First-principles data

Compound	Space group	Functional	Remark	Result
cubic In₄AsP₃	P4̄3m, #215	r²SCAN+rVV10	without LO-TO splitting	highest zone-center phonon frequency 320 cm-1
K₀.₅Na₀.₅Nb₀.₅Sb₀.₅O₃/CaSnO₃, (001) orientation, at the in-plane lattice constant of BiAl₀.₂₅Sc₀.₇₅O₃	-	a dielectric-dependent hybrid + spin-orbit coupling	this method failed a lab check: barrier for electrons	electron barrier from the first layer into the second -0.156 eV